Formula	Space group	Functional	Volume [Å^3/atom]
Sr2SnZr3O9	P4/mmm	MACE-MPA-0 (machine-learned potential)	14.7
calcium gold arsenide (CaAuAs)	P6$_3$mc	PET-OMAD-S (machine-learned potential)	21.8
CdAgPO$_4$	I$\bar{4}$	r2SCAN	15.8
Ca4Y2Mn3Al9	P-3m1	r2SCAN	20.9